Task: estimate the r2SCAN meta-GGA result for MgIn4Ga [Pmmm].
Answer: volume-specific absorption cross-section σ_abs/V of a small sphere in H₂O (400–700 nm) 4.8 μm²/μm³ and volume-specific absorption cross-section σ_abs/V of a small sphere in H₂O (700–1350 nm) 1.3 μm²/μm³

Task: estimate the r2SCAN meta-GGA result for Th2BeSiC [P21/m].
Answer: volume-specific absorption cross-section σ_abs/V of a small sphere in H₂O (400–700 nm) 16 μm²/μm³ and volume-specific absorption cross-section σ_abs/V of a small sphere in H₂O (700–1350 nm) 6.2 μm²/μm³

Q: What does r2SCAN meta-GGA give for ordered Hf0.5Ti0.5P [P-6m2]?
A: The volume-specific absorption cross-section σ_abs/V of a small sphere in H₂O (400–700 nm) is 16 μm²/μm³ and the volume-specific absorption cross-section σ_abs/V of a small sphere in H₂O (700–1350 nm) is 5.3 μm²/μm³.

Q: What does r2SCAN meta-GGA give for Pd4SiP [Pnma]?
A: The volume-specific absorption cross-section σ_abs/V of a small sphere in H₂O (400–700 nm) is 16 μm²/μm³ and the volume-specific absorption cross-section σ_abs/V of a small sphere in H₂O (700–1350 nm) is 5.3 μm²/μm³.

Q: What does r2SCAN meta-GGA give for SrCrNiAs2 [I-4m2]?
A: The volume-specific absorption cross-section σ_abs/V of a small sphere in H₂O (400–700 nm) is 15 μm²/μm³ and the volume-specific absorption cross-section σ_abs/V of a small sphere in H₂O (700–1350 nm) is 7.1 μm²/μm³.

Task: estimate the r2SCAN+rVV10 result for PdAu2Bi4 [R-3m].
Answer: volume-specific absorption cross-section σ_abs/V of a small sphere in H₂O (400–700 nm) 16 μm²/μm³ and volume-specific absorption cross-section σ_abs/V of a small sphere in H₂O (700–1350 nm) 3.5 μm²/μm³

Q: What does r2SCAN meta-GGA give for ScAgZn4 [P6/mmm]?
A: The volume-specific absorption cross-section σ_abs/V of a small sphere in H₂O (400–700 nm) is 18 μm²/μm³ and the volume-specific absorption cross-section σ_abs/V of a small sphere in H₂O (700–1350 nm) is 4.6 μm²/μm³.

Task: estimate the r2SCAN meta-GGA result for Ca3PtSn3Ge2 [P-62m].
Answer: volume-specific absorption cross-section σ_abs/V of a small sphere in H₂O (400–700 nm) 14 μm²/μm³ and volume-specific absorption cross-section σ_abs/V of a small sphere in H₂O (700–1350 nm) 4.8 μm²/μm³

Q: What does r2SCAN meta-GGA give for Ca2GaSi3 [Imm2]?
A: The volume-specific absorption cross-section σ_abs/V of a small sphere in H₂O (400–700 nm) is 18 μm²/μm³ and the volume-specific absorption cross-section σ_abs/V of a small sphere in H₂O (700–1350 nm) is 7.1 μm²/μm³.

Task: estimate the r2SCAN meta-GGA result for ordered Ta1.5Nb1.5Rh [R32].
Answer: volume-specific absorption cross-section σ_abs/V of a small sphere in H₂O (400–700 nm) 9.2 μm²/μm³ and volume-specific absorption cross-section σ_abs/V of a small sphere in H₂O (700–1350 nm) 2.8 μm²/μm³

Task: estimate the r2SCAN+rVV10 result for SrPdZrTe3 [P21/m].
Answer: volume-specific absorption cross-section σ_abs/V of a small sphere in H₂O (400–700 nm) 10 μm²/μm³ and volume-specific absorption cross-section σ_abs/V of a small sphere in H₂O (700–1350 nm) 2.5 μm²/μm³

Task: estimate the r2SCAN meta-GGA result for Hf4C3S [R-3m].
Answer: volume-specific absorption cross-section σ_abs/V of a small sphere in H₂O (400–700 nm) 16 μm²/μm³ and volume-specific absorption cross-section σ_abs/V of a small sphere in H₂O (700–1350 nm) 9.4 μm²/μm³

Task: estimate the r2SCAN meta-GGA result for WAl5 [R-3c].
Answer: volume-specific absorption cross-section σ_abs/V of a small sphere in H₂O (400–700 nm) 8.5 μm²/μm³ and volume-specific absorption cross-section σ_abs/V of a small sphere in H₂O (700–1350 nm) 2.8 μm²/μm³

Task: estimate the r2SCAN meta-GGA result for ordered Ba0.25Sr0.75Mg2 [R3m].
Answer: volume-specific absorption cross-section σ_abs/V of a small sphere in H₂O (400–700 nm) 34 μm²/μm³ and volume-specific absorption cross-section σ_abs/V of a small sphere in H₂O (700–1350 nm) 3.5 μm²/μm³

Task: estimate the r2SCAN meta-GGA result for HfTaMo [Amm2].
Answer: volume-specific absorption cross-section σ_abs/V of a small sphere in H₂O (400–700 nm) 11 μm²/μm³ and volume-specific absorption cross-section σ_abs/V of a small sphere in H₂O (700–1350 nm) 3.6 μm²/μm³

Q: What does r2SCAN meta-GGA give for La2RhAg [R-3m]?
A: The volume-specific absorption cross-section σ_abs/V of a small sphere in H₂O (400–700 nm) is 18 μm²/μm³ and the volume-specific absorption cross-section σ_abs/V of a small sphere in H₂O (700–1350 nm) is 6.2 μm²/μm³.